First-principles data

BaCa2Zn in P4mm / r²SCAN / net magnetic moment: 0.01 μB per formula unit
CaHg2Cl6 in Pnnm / r2SCAN+rVV10 / net magnetic moment: 0.00 μB per formula unit
CrAu2Ni in I-4m2 / r²SCAN / net magnetic moment: 0.00 μB per formula unit
MnTe2 in P63mc / HSE (remark: another spin order may be lower) / net magnetic moment: 3.19 μB per formula unit
SrMnO2(SO4) in No. 2 / r2SCAN+U (remark: the magnetic order is undecided) / net magnetic moment: 1.50 μB per formula unit
Ba2ReO5 in No. 62 / r²SCAN / net magnetic moment: 0.00 μB per formula unit
Ca2Ag5F12 in No. 2 / r²SCAN / net magnetic moment: 1.00 μB per formula unit
CeNI in P4/nmm / r2SCAN+rVV10 / net magnetic moment: 0.00 μB per formula unit
LaNbO in P4/nmm / r²SCAN / net magnetic moment: 0.00 μB per formula unit
Mn3FeB2 in No. 42 / r²SCAN / net magnetic moment: 0.00 μB per formula unit
AgI in No. 216 / r²SCAN / net magnetic moment: 0.00 μB per formula unit
Sr2MnGe2O7 in P-421m / r²SCAN / net magnetic moment: 0.00 μB per formula unit
RbPO3 in No. 62 / HSE / net magnetic moment: 0.00 μB per formula unit
CaCo4In6 in I-42m / GGA-PBEsol (remark: other calculations of this phase find no net moment) / net magnetic moment: 3.08 μB per formula unit
Li2SiF6 in No. 150 / r²SCAN / net magnetic moment: 0.00 μB per formula unit
double perovskite Mn2CrSbO6 / r2SCAN+U / net magnetic moment: 0.00 μB per formula unit
Ge2S3 in No. 162 / HSE / net magnetic moment: 0.00 μB per formula unit
VFe in P4mm / r²SCAN / net magnetic moment: 0.00 μB per formula unit
CdGaAlSiAs4 in Pc / r2SCANh / net magnetic moment: 0.00 μB per formula unit
MnFe6Ge6 in No. 191 / GGA-PBEsol / net magnetic moment: 12.09 μB per formula unit
FeNiTi2O6 in R3 / SCAN+rVV10 (remark: another spin order may be lower) / net magnetic moment: 6.0 μB per formula unit
TiPtCu in I4mm / r²SCAN / net magnetic moment: 0.00 μB per formula unit
Pd2Fe2Co3 in No. 160 / r²SCAN (remark: another spin order may be lower) / net magnetic moment: 12.23 μB per formula unit
Y6NiRu5 in No. 71 / r²SCAN / net magnetic moment: 0.00 μB per formula unit
SrAl2S4 in Cccm / r2SCAN+rVV10 / net magnetic moment: 0.00 μB per formula unit
FePd in No. 166 / r²SCAN / net magnetic moment: 3.38 μB per formula unit
Mn2CoH7 in Imm2 / r²SCAN / net magnetic moment: 0.00 μB per formula unit
WB2 in Imma / GGA-PBE / net magnetic moment: 0.00 μB per formula unit
Ba2CrSi2O8 in No. 100 / PBE+U (remark: another spin order may be lower) / net magnetic moment: 2.00 μB per formula unit
LuOsPd in No. 1 / r²SCAN / net magnetic moment: 0.00 μB per formula unit
PbAuInO5 in No. 19 / r2SCAN+rVV10 / net magnetic moment: 0.00 μB per formula unit
RhTh2Br2 in No. 166 / HSE06+D3 / net magnetic moment: 0.00 μB per formula unit